formula & symmetry & system & functional & remark & result \\
\hline
AmNbO$_4$ & #13 & - & r²SCAN & - & largest sphere-integrated spin magnetic moment 5.45 Bohr magnetons \\
Ir/4H-SiC(0001) interface & - & - & r²SCAN & - & interfacial energy per unit area (γ$_{int}$) 0.16 J m-2 \\
CuAsSe & #60 & neutral v$_\text{Cu}$, site 8d at 0.17 0.48 0.31, Cu-rich & r²SCAN & - & unrelaxed defect formation energy 0.07 eV \\
Gd$_2$GaGe & #38 & - & r²SCAN & - & calculated band gap 0.00 eV \\
CdZnO$_2$ & #115 & - & r²SCAN & - & principal EFG component V$_{zz}$ at the Cd site -6.36 ×10²¹ V/m²; η$_Q$(Cd) 0.00; principal EFG component V$_{zz}$ at the Zn site 2.55 ×10²¹ V/m²; η$_Q$(Zn) 0.00; Zn NQCC (absolute value) 7.53 MHz; frequency of the uppermost Zn NQR line 2.26 MHz \\
MgZn$_3$Sb$_3$ & #148 & - & r²SCAN & - & optical reflectivity R at 450 nm 47 %; optical reflectivity R at 550 nm 40 %; optical reflectivity R at 633 nm 38 %; optical reflectivity R at 650 nm 38 % \\
BiCr2TiO8 & Cmmm & - & r2SCAN+U & - & principal EFG component V$_{zz}$ at the Bi site -19.4 ×10²¹ V/m²; η$_Q$(Bi) 0.98; Bi NQCC (absolute value) 198 MHz; frequency of the uppermost Bi NQR line 30.3 MHz; principal EFG component V$_{zz}$ at the Cr site -2.59 ×10²¹ V/m²; η$_Q$(Cr) 0.21 \\
ZrCuGe$_2$ & #129 & - & MACE-MPA-0 (machine-learned potential) & - & lowest zone-center optical phonon frequency (negative if imaginary) 97.84 cm^-1 \\
ScNb$_2$Ru$_5$B$_2$ & #65 & - & r²SCAN & - & NN Ru–B separation 2.19 Å; NN Nb–Ru separation 2.63 Å; NN Sc–B separation 2.68 Å; NN Nb–B separation 2.72 Å \\
ilmenite-type LiNbO$_3$ (0001) surface & #148 & Li termination above 3 O & r²SCAN & - & half the trace of the surface stress tensor (tensile positive) -0.8 N/m \\
SrCaAs$_2$O$_7$ & #2 & - & HSE & - & calculated band gap 5.70 eV \\
MgGeSb2 & I-42d & electrons & r2SCAN + spin-orbit coupling & The undoped crystal's own electrons and holes change the coefficient by 10 μV/K or more up to 10¹⁸ per cm³ at 600 K and up to 10¹⁹ at 900 K, and the second set's often at heavier doping and lower temperature too. Those values hang on the gap, and on giving electrons and holes the same relaxation time. r2SCAN usually makes a gap too narrow. HSE06 gives these bands a gap of 0.87 eV & Seebeck coefficient S at T = 600 K and doping concentration 1e+18 cm⁻³ -603 μV/K; Seebeck coefficient S at T = 600 K and doping concentration 1e+19 cm⁻³ -418 μV/K; Seebeck coefficient S at T = 600 K and doping concentration 1e+20 cm⁻³ -238 μV/K; Seebeck coefficient S at T = 600 K and doping concentration 1e+21 cm⁻³ -92 μV/K \\
Pt$_2$GeO$_6$ & #12 & mobile electrons & HSE06 + spin-orbit coupling & - & max. power factor/τ (T = 300 K) 6.1 ×10¹⁰ W/(m K² s); max. power factor/τ (T = 600 K) 21 ×10¹⁰ W/(m K² s); max. power factor/τ (T = 900 K) 39 ×10¹⁰ W/(m K² s) \\
Cu$_2$In$_2$O$_5$ & #33 & - & r2SCAN+U+rVV10 & - & ρ$_{calc}$ 6.84 g cm⁻³; E$_{hull}$ (compound itself excluded from the hull) 10 meV atom⁻¹ \\
SrAgGe$_2$O$_6$ & #15 & - & r2SCAN shifted to the HSE06 gap & - & calculated optical absorption onset relative to E$_g$ 0.05 eV; photon energy hν at the 10 per micron onset of direct absorption 2.07 eV; linear absorption coefficient (direct transitions, 589 nm) 23 per μm; maximum theoretical PV efficiency for a 0.5-micrometer-thick absorber (direct absorption only) 18.9 % \\
Cu$_2$Te$_2$S & #12 & -3% biaxial strain in the (001) plane & r²SCAN & - & lowest zone-center optical phonon frequency (negative if imaginary) 42.42 cm^-1 \\
Cd(NH$_3$)$_2$B$_6$O$_{10}$N$_2$H$_6$ & #43 & - & r2SCAN+rVV10 & - & average Bader volume of Cd 14.8 Å^3; average Bader volume of B 1.3 Å^3; average Bader volume of O 13.4 Å^3; average Bader volume of N 14.2 Å^3; average Bader volume of H 3.0 Å^3 \\
SiAs$_2$S$_5$ & #2 & - & r2SCAN+rVV10 & - & magnetization M 0.00 μ_B/atom \\
Be$_5$SSe$_4$ & #160 & - & SevenNet-l3i5+D3(BJ) (machine-learned potential) & without LO-TO splitting & maximum zone-center phonon frequency (no LO-TO splitting) 632 cm^-1 \\
Ti(0001) grown on BaCu$_2$O$_2$(100) & - & - & r2SCAN+rVV10 & this method failed a lab check: work of separation & ideal work of separation 2.89 J m-2 \\
SbO(AsO$_4$) & #19 & Si$_\text{Sb}$ & r2SCAN with HSE06 band edges & - & spectral width of the emission at T = 300 K (e⁻ capture, initial q = 0) 0.73 eV \\
Cs$_3$GeTe$_3$ & #15 & - & r2SCAN+rVV10 & - & second-order elastic constant C$_{44}$ 5.9 GPa; second-order elastic constant C$_{55}$ 10.2 GPa; second-order elastic constant C$_{66}$ 10.0 GPa; second-order elastic constant C$_{15}$ -2.0 GPa; second-order elastic constant C$_{25}$ 1.7 GPa; second-order elastic constant C$_{35}$ -1.4 GPa \\
CsHBrCl & Ima2 & - & r2SCAN+rVV10 & - & second-order elastic constant C$_{44}$ 8.9 GPa; second-order elastic constant C$_{55}$ 3.6 GPa; second-order elastic constant C$_{66}$ 4.6 GPa \\
BeB$_2$C$_2$ & #60 & - & r²SCAN & - & shear modulus 110 GPa; modulus of elasticity in tension 268 GPa \\